Y4Sn3Ge [Cm] by DFT (r2SCAN) → average distance between Sn and its 9 nearest neighbours 3.134 Å, average distance between Ge and its 9 nearest neighbours 3.117 Å